First-principles data

- Sr2GeO4 (strontium orthogermanate) in Pna2_1, No. 33: r2SCAN shear modulus of elasticity 44.7 GPa, Young's modulus 114 GPa, Poisson's ratio ν 0.28, calculated density 4.96 g cm⁻³, bulk modulus (K) 84.4 GPa, A^U 0.14
- Cd4Te3S in P-4m2, No. 115: r2SCAN+rVV10 shear modulus of elasticity 14 GPa, Young's modulus 38 GPa
- FeCo6Si3 in P2_1/m, No. 11: r2SCAN shear modulus of elasticity 105 GPa, Young's modulus 274 GPa, Poisson's ratio ν 0.31, calculated density 7.67 g cm⁻³, bulk modulus (K) 235 GPa, A^U 0.78
- rock-salt yttrium bismuthide in Fm-3m, No. 225: r2SCAN+rVV10 shear modulus of elasticity 37.3 GPa, Young's modulus 92.9 GPa, Poisson's ratio ν 0.24, calculated density 7.94 g cm⁻³, bulk modulus (K) 60.5 GPa, A^U 1.1
- NbMnAs in P-62m: r2SCAN shear modulus of elasticity 80.4 GPa, Young's modulus 205 GPa, Poisson's ratio ν 0.27, calculated density 8.14 g cm⁻³, bulk modulus (K) 150 GPa, A^U 0.18
- delta-Ni2Al3: r2SCAN shear modulus of elasticity 100 GPa, Young's modulus 245 GPa, Poisson's ratio ν 0.22, calculated density 4.87 g cm⁻³, bulk modulus (K) 146 GPa, A^U 0.05; vs measured: Young's modulus 224 GPa, density 4.9 g/cm³
- LaRu2In2B in P4/mmm: r2SCAN shear modulus of elasticity 84.4 GPa, Young's modulus 208 GPa, Poisson's ratio ν 0.23, calculated density 8.59 g cm⁻³, bulk modulus (K) 129 GPa, A^U 0.17
- AlTaO4 (aluminium tantalate) in I4_1/a, No. 88: r2SCAN shear modulus of elasticity 84.1 GPa, Young's modulus 228 GPa, Poisson's ratio ν 0.35, calculated density 7.86 g cm⁻³, bulk modulus (K) 252 GPa, A^U 1.6; vs measured: AlTaO4 (alumotantite, Pbcn): density 7.47 g/cm³
- CaLaPtAuAs2 in Pmma, No. 51: r2SCAN shear modulus of elasticity 37 GPa, Young's modulus 98 GPa
- NbMoGa8 in Pm-3m, No. 221: r2SCAN shear modulus of elasticity 52 GPa, Young's modulus 131 GPa
- Ta5ReSi2 in P-4m2, No. 115: r2SCAN shear modulus of elasticity 130 GPa, Young's modulus 329 GPa
- C6H4ClOTl in I-4, No. 82: r2SCAN+rVV10 shear modulus of elasticity 4.2 GPa, Young's modulus 11.4 GPa, Poisson's ratio ν 0.35, calculated density 3.21 g cm⁻³, bulk modulus (K) 12.7 GPa, A^U 1.7